First-principles data

monoclinic SiAs [C2/m], Si vacancy, site 4i at 0.37 0 0.59 | HSE06 (remark: further charges may be stable) | charge-state transition level (0/−1) referenced to the VBM 0.77 eV | charge-state transition level (0/−1) under the CBM 0.76 eV | charge-state transition level (−1/−2) referenced to the VBM 0.86 eV | charge-state transition level (−1/−2) under the CBM 0.66 eV
Si₂Se₃S [Cm], substitutional iron impurity at the silicon site (Fe_{Si}) | HSE06 | charge-state transition level (0/−1) referenced to the VBM 0.77 eV | charge-state transition level (0/−1) under the CBM 2.12 eV | charge-state transition level (−1/−2) referenced to the VBM 2.82 eV | charge-state transition level (−1/−2) under the CBM 0.08 eV
2H-WSe₂, phosphorus-vacancy pair (P_{Se}–V_{W}) | HSE06 (remark: P_Se–v_W can rearrange into a lower defect) | charge-state transition level (−1/−2) referenced to the VBM 0.99 eV | charge-state transition level (−1/−2) under the CBM 0.46 eV
WSnCu₆Se₈ [F4̄3m], tungsten-on-tin antisite defect (W_{Sn}) | HSE06 (remark: further charges may be stable) | charge-state transition level (+2/+1) referenced to the VBM 0.26 eV | charge-state transition level (+2/+1) under the CBM 0.79 eV | charge-state transition level (+1/0) referenced to the VBM 0.62 eV | charge-state transition level (+1/0) under the CBM 0.44 eV
Sr2ZnP2 [Ibam], Al on Zn's site | HSE06 | charge-state transition level (+1/0) referenced to the VBM 1.37 eV | charge-state transition level (+1/0) under the CBM 0.03 eV
CaSiB₂O₆ [R3̄], substitutional phosphorus impurity at the silicon site (P_{Si}) | HSE06 | charge-state transition level (+1/−1) referenced to the VBM 5.39 eV | charge-state transition level (+1/−1) under the CBM 2.46 eV
TeO₂ [C2/c], oxygen vacancy (V_{O}) | r²SCAN+rVV10 with HSE06 band edges | charge-state transition level (+2/0) referenced to the VBM 1.48 eV | charge-state transition level (+2/0) under the CBM 2.29 eV | charge-state transition level (0/−2) referenced to the VBM 3.01 eV | charge-state transition level (0/−2) under the CBM 0.76 eV
HfO₂ [Pca2₁], titanium-vacancy pair (Ti_{Hf}–V_{Hf}) | r2SCAN (remark: the host may rearrange around Ti_Hf–v_Hf(0); the host may rearrange around Ti_Hf–v_Hf(-1); Ti_Hf–v_Hf can rearrange into a lower defect) | charge-state transition level (0/−1) referenced to the VBM 0.75 eV
SrZn2Sb2 [P-3m1], Sb vacancy | HSE06 (remark: further charges may be stable) | charge-state transition level (+1/0) referenced to the VBM 0.38 eV | charge-state transition level (+1/0) under the CBM 0.00 eV
β-Si₃N₄, hafnium-silicon pair (Hf_{Si}–Si_{N}) | r2SCAN (remark: Hf_Si–Si_N(+4) may not be converged; Hf_Si–Si_N(+3) may not be converged) | charge-state transition level (+4/+3) referenced to the VBM -0.08 eV
a-Sc₂O₃, substitutional phosphorus impurity at the scandium site (P_{Sc}), avg. over sites | HSE06 (remark: this method failed its lab check; a learned potential made the glass) | charge-state transition level (+2/+1) referenced to the VBM 4.67 eV | charge-state transition level (+2/+1) under the CBM 0.81 eV | charge-state transition level (+1/0) referenced to the VBM 2.62 eV | charge-state transition level (+1/0) under the CBM 2.86 eV | charge-state transition level (0/−1) referenced to the VBM 4.88 eV | charge-state transition level (0/−1) under the CBM 0.61 eV
B-Ta2O5 [C2/c], Ta vacancy | r²SCAN with HSE06 band edges | charge-state transition level (+1/0) referenced to the VBM 0.92 eV | charge-state transition level (+1/0) under the CBM 3.77 eV | charge-state transition level (0/−1) referenced to the VBM 1.74 eV | charge-state transition level (0/−1) under the CBM 2.95 eV | charge-state transition level (−1/−2) referenced to the VBM 2.20 eV | charge-state transition level (−1/−2) under the CBM 2.49 eV
GaCdPS [R3m], substitutional magnesium impurity at the gallium site (Mg_{Ga}) | HSE06 | charge-state transition level (0/−1) referenced to the VBM 0.06 eV | charge-state transition level (0/−1) under the CBM 2.07 eV
Al₃ScN₄ [Cm], interstitial hydrogen atom (Hᵢ) | r²SCAN with HSE06 band edges | charge-state transition level (+1/−1) referenced to the VBM 3.05 eV | charge-state transition level (+1/−1) under the CBM 1.97 eV
β-Ga2O3 [C2/m], Al on Ga's site next to Zn on Ga's site | r2SCAN | charge-state transition level (+1/0) referenced to the VBM -0.01 eV | charge-state transition level (0/−1) referenced to the VBM 0.40 eV
NbLi₅O₅ [C2/m], oxygen vacancy (V_{O}), site multiplicity 4, Wyckoff letter i, coordinates 0.16, 0, 0.82 | DD-RSH-CAM (remark: further charges may be stable) | charge-state transition level (+2/+1) referenced to the VBM 5.09 eV | charge-state transition level (+2/+1) under the CBM 1.27 eV | charge-state transition level (+1/0) referenced to the VBM 5.49 eV | charge-state transition level (+1/0) under the CBM 0.86 eV
In₅Bi₃S₁₂ [C2/m], bismuth vacancy (V_{Bi}), site multiplicity 4, Wyckoff letter i, coordinates 0.45, 0, 0.29 | r²SCAN with HSE06 band edges (remark: further charges may be stable) | charge-state transition level (+1/−3) referenced to the VBM 0.93 eV | charge-state transition level (+1/−3) under the CBM 1.16 eV
ZnGaInO₄ [P2/m], nitrogen-tin pair (N_{O}–Sn_{Ga}), ordered alloy | HSE06 (remark: the host may rearrange around N_O–Sn_Ga(+3)) | charge-state transition level (+3/+1) referenced to the VBM 0.47 eV | charge-state transition level (+3/+1) under the CBM 2.51 eV
ZnHgSe₂ [I4̄2d], mercury vacancy (V_{Hg}) | HSE06 (remark: further charges may be stable) | charge-state transition level (+2/0) referenced to the VBM 0.28 eV | charge-state transition level (+2/0) under the CBM 0.72 eV | charge-state transition level (0/−2) referenced to the VBM 0.47 eV | charge-state transition level (0/−2) under the CBM 0.53 eV
GeO [Pca2₁], substitutional carbon impurity at the oxygen site (C_{O}) | HSE06 (remark: further charges may be stable) | charge-state transition level (−1/−2) referenced to the VBM 1.21 eV | charge-state transition level (−1/−2) under the CBM 1.50 eV
Sr3In2P4 [Pnnm], interstitial H | DD-RSH-CAM | charge-state transition level (+1/−1) referenced to the VBM 1.15 eV | charge-state transition level (+1/−1) under the CBM 0.28 eV
Tb₂SiCl₂ [P3̄m1], substitutional oxygen impurity at the chlorine site (O_{Cl}) | r²SCAN+rVV10 with HSE06 band edges (remark: 4f levels left out) | charge-state transition level (0/−1) referenced to the VBM 0.03 eV | charge-state transition level (0/−1) under the CBM 0.16 eV
Cd₄MgTe₅ [I4̄m2], tellurium vacancy (V_{Te}), 2c lattice site at (0, 0.5, 0.25) in reduced coordinates | r²SCAN+rVV10 with HSE06 band edges (remark: further charges may be stable) | charge-state transition level (+2/0) referenced to the VBM 0.88 eV | charge-state transition level (+2/0) under the CBM 0.98 eV | charge-state transition level (0/−2) referenced to the VBM 1.61 eV | charge-state transition level (0/−2) under the CBM 0.25 eV
Sr4BiI5 [C2/m], Te on Bi's site | r²SCAN+rVV10 with HSE06 band edges | charge-state transition level (+1/0) referenced to the VBM 1.88 eV | charge-state transition level (+1/0) under the CBM 0.11 eV
NaPO3NH3 [P63], O vacancy | r²SCAN with HSE06 band edges (remark: further charges may be stable) | charge-state transition level (+1/0) referenced to the VBM 2.32 eV | charge-state transition level (+1/0) under the CBM 4.74 eV
monoclinic ZrO₂, substitutional lanthanum impurity at the zirconium site (La_{Zr}) | PBE0 (remark: the host may rearrange around La_Zr(+1)) | charge-state transition level (+1/0) referenced to the VBM 0.74 eV
ZnO, tin-tin pair (Sn_{Zn}–Sn_{Zn}) | PBE0 (remark: at or just beyond a band edge in HSE06) | charge-state transition level (+2/0) referenced to the VBM 3.05 eV | charge-state transition level (+2/0) under the CBM 0.16 eV
CaCN₂ [R3̄m], interstitial hydrogen atom (Hᵢ) | HSE06 | charge-state transition level (+1/−1) referenced to the VBM 2.76 eV | charge-state transition level (+1/−1) under the CBM 2.06 eV
Sb₂S₃ [P1̄], substitutional chlorine impurity at the sulfur site (Cl_{S}), site multiplicity 2, Wyckoff letter i, coordinates 0.06, 0.09, 0.38 | HSE06 (remark: further charges may be stable) | charge-state transition level (+1/−1) referenced to the VBM 1.59 eV | charge-state transition level (+1/−1) under the CBM 0.85 eV
Au2O(SeO3)2 [Pba2], Ni on Au's site | r²SCAN+rVV10 with HSE06 band edges | charge-state transition level (0/−1) referenced to the VBM 1.91 eV | charge-state transition level (0/−1) under the CBM 1.09 eV
In₄As₃P [P4̄3m], substitutional carbon impurity at the phosphorus site (C_{P}) | HSE06 | charge-state transition level (0/−1) referenced to the VBM 0.03 eV | charge-state transition level (0/−1) under the CBM 0.62 eV
rutile GeO2 [P42/mnm], vacancy of O next to a vacancy of O | r2SCAN (remark: v_O–v_O(+4) may not be converged) | charge-state transition level (+4/+2) referenced to the VBM 0.34 eV